Calculated properties

1. WSi2 [#191]: PBEsol unit cell volume 41.37 Å³, number of formula units Z 1